Computed values

Compound & Space group & Theory & Result \\
\hline
KCaHoBr6 & P-31c & r2SCAN+rVV10 & principal EFG component V$_{zz}$ at the K site 0.034 ×10²¹ V/m²; electric field gradient asymmetry η at the potassium nucleus 0.00; K quadrupolar coupling constant C$_{Q}$ (absolute value) 0.050 MHz; highest nuclear quadrupole resonance frequency of potassium 0.025 MHz; principal EFG component V$_{zz}$ at the Ca site 0.23 ×10²¹ V/m²; electric field gradient asymmetry η at the calcium nucleus 0.00 \\
MnIn2AlSe6 & C2/c & r2SCAN+rVV10 & principal EFG component V$_{zz}$ at the Mn site -0.73 ×10²¹ V/m²; electric field gradient asymmetry η at the manganese nucleus 0.75; Mn quadrupolar coupling constant C$_{Q}$ (absolute value) 5.82 MHz; highest nuclear quadrupole resonance frequency of manganese 1.61 MHz; principal EFG component V$_{zz}$ at the In site 6.67 ×10²¹ V/m²; electric field gradient asymmetry η at the indium nucleus 0.85 \\